Boltzmann equation in r²SCAN+U predicts that Sr3CuMnO6 (C2/c) has a relative contribution of phonon coherences to the lattice thermal conductivity at 300 K (BTE, r2SCAN+U) of 7.39 % and an average phonon linewidth-to-frequency ratio at 300 K from the Boltzmann transport equation with r2SCAN+U of 1.81 %. Boltzmann equation in r²SCAN+U gives monoclinic Fe7Si4O16 (No. 14) a relative contribution of phonon coherences to the lattice thermal conductivity at 300 K (BTE, r2SCAN+U) of 15.59 % and an average phonon linewidth-to-frequency ratio at 300 K from the Boltzmann transport equation with r2SCAN+U of 2.16 %.